Calculated properties

Formula & Symmetry & Functional & Remark & Result \\
\hline
Ruddlesden-Popper Ca$_3$Ti$_2$O$_7$ & - & GGA-PBEsol & - & unit-cell volume (48 atoms) 565.0 Å³; volume per atom 11.77 Å³ \\
CoIr & P$\bar{3}$m1 & r2SCAN meta-GGA & - & unit-cell volume (4 atoms) 51.16 Å³ \\
Cs$_6$Ge$_3$Br$_2$Cl$_{10}$ & Cm & r²SCAN+rVV10 & - & unit-cell volume 1463 Å³; number of formula units Z 2 \\
YAlCO & P6$_3$mc & r²SCAN+D3(BJ) & - & unit-cell volume 106.0 Å³; number of atoms in the cell 8; volume per atom 13.25 Å³ \\
Ga$_2$I$_3$Br & C2 & r²SCAN+D3(BJ) & doubtful: it relaxed to a cell whose proportions differ from the given one's by over 8% & unit-cell volume 479.4 Å³; number of atoms in the cell 12 \\
Cs2NaYI6 & Fm-3m & r²SCAN+rVV10 & - & unit-cell volume 1775 Å³; number of atoms in the cell 40 \\
TiNbIr$_2$Co$_2$ & Amm2 & GGA-PBEsol & - & unit-cell volume 158.9 Å³; number of formula units Z 2 \\
elpasolite Cs$_2$NaSmCl$_6$ & - & MACE-MPA-0 (machine-learned potential) & - & unit-cell volume 1336 Å³; number of formula units Z 4; volume per atom 33.40 Å³ \\
CsCa$_4$P$_2$As & P4/mmm & HSE06 hybrid DFT & - & unit-cell volume 283.8 Å³; number of formula units Z 1; volume per atom 35.48 Å³ \\
MgCd$_3$Te$_4$ & R3m & r²SCAN+D3 & - & unit-cell volume (hexagonal axes) 822.2 Å³; number of atoms in the cell 24; volume per atom 34.26 Å³ \\
MnPdPtO$_6$ & P$\bar{3}$1m & r²SCAN+rVV10 & not the ground state & unit-cell volume 199.5 Å³; number of formula units Z 2; volume per atom 11.08 Å³ \\
CuIn$_2$PS$_2$ & I$\bar{4}$m2 & r2SCAN meta-GGA & - & unit-cell volume 272.3 Å³; number of formula units Z 2 \\